Simulation summary

Formula & Symmetry & Case & Method & Remark & Result \\
\hline
hexagonal HfPo & No. 194 & - & r²SCAN & - & formation energy from the elements -0.17 eV atom⁻¹ \\
monoclinic Y$_{5}$NS$_{5}$ & No. 12 & - & r²SCAN & - & reflectivity at 450 nm 13 %; reflectivity at 550 nm 6 %; reflectivity at 633 nm 11 %; reflectivity at 650 nm 13 % \\
orthorhombic Cu$_{2}$SiTe$_{2}$Se & No. 44 & - & r²SCAN+rVV10 & - & modulus of rigidity (G) 28 GPa; Young's modulus E 73 GPa \\
monoclinic calcium tungstate & No. 13 & - & HSE & - & theoretical energy band gap 4.97 eV \\
cubic AlPdScLi & No. 216 & - & r²SCAN & - & volume-normalized absorption cross section of a small nanosphere in water (400–700 nm) 14 μm²/μm³; volume-normalized absorption cross section of a small nanosphere in water (700–1350 nm) 8.2 μm²/μm³ \\
triclinic C$_{12}$H$_{14}$N$_{2}$O$_{3}$S$_{3}$ & No. 2 & - & r²SCAN+rVV10 & - & formation energy from the elements -0.20 eV atom⁻¹ \\
Nd3AgSiS7 & P63 & T = 300 K & r²SCAN & - & median MFP of heat-carrying phonons 30 nm; v$_{median}$ of heat-carrying phonons 2.4 km s⁻¹; median phonon lifetime (heat-carrying modes) 14 ps \\
tetragonal CuPt$_{2}$ScSr & No. 119 & - & r²SCAN & - & unscreened free-carrier plasma energy ħω_p 3.35 eV; lowest of the three principal unscreened plasma energies 3.26 eV; energy of the lowest-lying plasmon 9.10 eV; −Re(ε)/Im(ε) at a wavelength of 633 nm 0.05; solar absorptance α$_{s}$ (opaque) 49 %; visible light transmission (VLT) through a 10 nm film 33 % \\
NbCuIn2 & P4/mmm & - & GGA-PBEsol & - & formation energy from the elements 0.01 eV atom⁻¹ \\
monoclinic Sr$_{3}$Si$_{2}$As$_{4}$ & No. 15 & Ge dopant on an As site (GeAs), site 8f at 0.25 0.2 0.28, in the growth that favours it most & r²SCAN+rVV10 with HSE06 band edges & further charges may be stable & defect formation energy E^f for a mid-gap Fermi level 0.99 eV \\
Mn3GeCl8 & R-3m & - & r²SCAN+U+rVV10 & - & average QTAIM atomic volume of Mn 11.4 Å³; average QTAIM atomic volume of Ge 15.9 Å³; average QTAIM atomic volume of Cl 28.9 Å³ \\
Hf2Se3 & P21/m & (010) surface, 5.5 Å film & r²SCAN & - & D(E) averaged from about 0.2 eV below to about 0.2 eV above E$_{F}$ 0.342 states/eV per atom \\
Ba2Au4ZnGaIn2 & C222 & -1% biaxial strain in the (001) plane & MACE-MPA-0 (machine-learned potential) & without LO-TO splitting & highest Γ-point phonon frequency 137 1/cm \\
Hf3Cu4Si2 & P-62m & (20-21) surface & r²SCAN & - & surface energy γ 2.13 J/m² \\
cubic Cu$_{3}$Ge$_{2}$Ta$_{2}$O$_{12}$ & No. 201 & - & r²SCAN+U & - & modulus of rigidity (G) 130 GPa; Young's modulus E 330 GPa \\
monoclinic Y$_{5}$As$_{2}$O$_{10}$Cl & No. 12 & - & r²SCAN & - & NN As–O separation 1.76 Å; NN Y–O separation 2.20 Å; NN As–Cl separation 3.06 Å \\
tetragonal Sn$_{2}$Ni$_{8}$CoS$_{2}$ & No. 119 & - & r²SCAN & - & NN Ni–S separation 2.21 Å; NN Co–S separation 2.24 Å; distance between nearest nickel atoms 2.58 Å; NN Ni–Sn separation 2.59 Å \\
Os(0001) on SiO2(0001) (quartz structure) & - & - & r²SCAN+rVV10 & this method failed a lab check: a work of adhesion's change between two substrates & interfacial cleavage energy 0.34 J/m²; work of adhesion (capped at twice the metal surface energy) 0.34 J/m²; contact angle (CA) 155 deg \\
HfTaSb2 & P21 & - & HSE & - & D(E) averaged from about 0.4 eV below to about 0.4 eV above E$_{F}$ 0.384 states/eV per atom; isotropic shear modulus μ (Hill approximation) 68.61 GPa; VRH Young's modulus 177.0 GPa; ω$_{max}$(Γ) of the simulation cell 210.9 1/cm; Poisson's ratio (Voigt–Reuss–Hill average) 0.290; isotropic aggregate V$_{P}$ 4.381 km s⁻¹ \\
As$_{2}$Se$_{3}$(010) grown on PbZrO$_{3}$(100) & - & - & r²SCAN+rVV10 & - & work of separation (WoS) 0.507 J/m²; shortest distance across the interface 1.85 Å; interface dipole Δ 0.676 eV \\
SmZn2Ge2 & I4/mmm & - & PET-OMat-S (machine-learned potential) & doubtful: it relaxed to a cell whose proportions differ from the given one's by over 8% & elastic modulus C$_{44}$ 4.05 GPa; Poisson's ratio (Voigt–Reuss–Hill average) 0.405 \\
orthorhombic Al$_{4}$BaS$_{7}$ & No. 31 & Si dopant on an Al site (SiAl), site 4b at 0.12 0.67 0.4, in the growth that favours it most & r²SCAN with HSE06 band edges & - & defect formation energy E^f for a mid-gap Fermi level 0.32 eV \\
Sc6TeSe5 & C2/m & - & r²SCAN & - & Im ε$_{inter}$ at ħω = 3 eV 2.5; Im ε$_{inter}$ at ħω = 5 eV 8.1 \\
orthorhombic tricobalt boride(121) surface & No. 62 & - & r²SCAN & - & surface energy γ 2.64 J/m² \\